Within DFT-r2SCAN, Gd3As2Bi in P-3m1 is found to have a cell volume V (6 atoms) of 165.7 Å³.

CuInSnSe4 in Imma was studied in r2SCAN+rVV10, where its volume of the unit cell equals 667.5 Å³, its number of formula units Z equals 4 and its volume per atom equals 23.84 Å³.

NaAgMnTe2 in Cm was studied in DFT-PBEsol, where its unit cell volume equals 261.6 Å³ and its number of atoms in the cell equals 10.

YMgCuIn in F-43m was studied in DFT-r2SCAN, where its unit-cell volume equals 337.0 Å³ and its number of formula units Z equals 4.

Within SevenNet-l3i5 (machine-learned potential), Ni2CoAl5 in Imm2 is found to have a conventional cell volume (16 atoms) of 206.8 Å³.

Within HISS, RuRh2In2Ga in I4/mmm is found to have a unit cell volume of 364.1 Å³ and a number of atoms in the cell of 24.

PtS2Cl6 in P-1 was studied in PET-OMat-S+D3(BJ) (machine-learned potential), where its cell volume V (Z = 1) equals 226.8 Å³ and its volume per atom equals 25.20 Å³.

ScW2B6 in P6/mmm was studied in DFT-r2SCAN, where its unit cell volume (Z = 1) equals 80.23 Å³ and its volume per atom equals 8.914 Å³.

chromium nitride in I41md was studied in DFT-r2SCAN, where its cell volume V equals 66.00 Å³, its number of formula units Z equals 4 and its volume per atom equals 8.250 Å³.

IrCo4 in I4/m was studied in DFT-PBEsol, where its conventional cell volume equals 110.2 Å³ and its number of atoms in the cell equals 10.

MgBeSi2As4 in I-4 was studied in r2SCAN+rVV10, where its volume of the unit cell (Z = 2) equals 335.8 Å³.

ordered PbHf0.5Zr0.5O3 in P4/mmm was studied in DFT-PBE, where its unit cell volume equals 145.7 Å³ and its number of atoms in the cell equals 10.

MgFe17Zn8 in P4/m was studied in DFT-r2SCAN, where its unit cell volume (Z = 1) equals 328.1 Å³ and its volume per atom equals 12.62 Å³.

GeSbTe3 in R3m was studied in DFT (LDA), where its cell volume (hexagonal axes) equals 422.8 Å³ and its number of atoms in the cell equals 15.

β-tin silicon was studied in WC, where its unit cell volume (4 atoms) equals 60.52 Å³.

Within DFT-HSE06, ZrNbAl3Ga in R3m is found to have a unit cell volume (hexagonal axes, 18 atoms) of 295.0 Å³.